Computed values

We ran r2SCAN meta-GGA on wurtzite aluminum antimonide and found that its unit cell volume (4 atoms) is 118.2 Å³ and its volume per atom is 29.54 Å³.

We ran r2SCANh on LiFeO2 in Fd-3m and found that its volume of the conventional unit cell is 576.0 Å³, its number of formula units Z is 16 and its volume per atom is 9.000 Å³.

When KBaBO3 in C2/m is calculated with HSE06 hybrid DFT, the cell volume V (Z = 4) is 372.9 Å³.

We ran r2SCAN meta-GGA on In2Al2As3Sb in R3m and found that its unit cell volume (hexagonal axes) is 650.7 Å³ and its number of formula units Z is 3.

When ScAl2C2 in P-3m1 is calculated with r2SCAN meta-GGA, the unit-cell volume is 58.15 Å³ and the number of formula units Z is 1.

We ran r2SCAN meta-GGA on YAlBN3 in P3m1 and found that its volume of the unit cell (6 atoms) is 67.52 Å³ and its volume per atom is 11.25 Å³.

We ran r2SCAN meta-GGA on La3AsO7 in Cmcm and found that its conventional cell volume (Z = 4) is 638.9 Å³.

We ran DFT (PBEsol) on Mn3Co3Ni2 in P4mm (remark: doubtful) and found that its unit cell volume is 83.39 Å³ and its number of atoms in the cell is 8.

We ran DFT (PBE) on Sr2CaZr2O7 in I4mm and found that its volume of the conventional unit cell (24 atoms) is 359.1 Å³.

When LiNbS2 in P-6m2 is calculated with r2SCANh+SOC, the cell volume V is 64.79 Å³ and the number of atoms in the cell is 4.

We ran r2SCAN+U+rVV10 on Rb2LiMoCl6 in P-3m1 and found that its cell volume is 255.0 Å³, its number of formula units Z is 1 and its volume per atom is 25.50 Å³.

We ran r2SCAN meta-GGA on Rb3AgF8 in P6_3mc and found that its conventional cell volume (Z = 2) is 430.1 Å³ and its volume per atom is 17.92 Å³.

We ran DFT (PBEsol) on MgCdS2 in R-3m and found that its cell volume (hexagonal axes) is 223.5 Å³ and its number of formula units Z is 3.

We ran PET-OMat-S (machine-learned potential) on LaCaNiCu in Amm2 and found that its conventional cell volume is 186.4 Å³ and its number of formula units Z is 2.

We ran DFT-LDA on Pb3SnSe4 in P4/mmm and found that its unit cell volume is 213.1 Å³ and its number of atoms in the cell is 8.

When InAlO3 in R3c is calculated with PBEsol+D3(BJ), the unit cell volume (hexagonal axes) is 302.2 Å³, the number of atoms in the cell is 30 and the volume per atom is 10.07 Å³.

When alpha-molybdenum disilicide in I4/mmm is calculated with r2SCAN meta-GGA, the volume of the unit cell is 80.16 Å³, the number of formula units Z is 2 and the volume per atom is 13.36 Å³.

When Ag2ZnSiTe4 in I-42m is calculated with DFT (PBEsol), the conventional cell volume is 465.5 Å³, the number of atoms in the cell is 16 and the volume per atom is 29.09 Å³.

We ran PET-MAD-S 1.6 (machine-learned potential) on chalcopyrite BeSnP2 and found that its unit cell volume is 319.1 Å³ and its number of atoms in the cell is 16.

When cuprite (cuprous oxide) is calculated with PBEsol+D3(BJ), the unit-cell volume is 73.82 Å³ and the number of formula units Z is 2.

We ran r2SCAN meta-GGA on TaNb4Mo3 in P4/mmm and found that its cell volume V (8 atoms) is 136.1 Å³.

We ran optPBE-vdW on RbAuH3 in I4/mmm and found that its unit cell volume is 335.4 Å³ and its number of atoms in the cell is 20.

We ran rev-vdW-DF2 on Cs2Pb2Br3Cl3 in R-3m and found that its volume of the conventional unit cell (hexagonal axes, 30 atoms) is 1200 Å³ and its volume per atom is 40.01 Å³.

We ran r2SCAN meta-GGA on KCa4AsO3 in P-6m2 and found that its unit-cell volume is 215.8 Å³ and its number of formula units Z is 1.